compound	space group	theory	result
Co2MnMo	P4/mmm, No. 123	PBEsol	magnetic moment per formula unit 1.06 μB
InW3	P21/m, No. 11	r2SCAN	total magnetic moment 0.00 μB per formula unit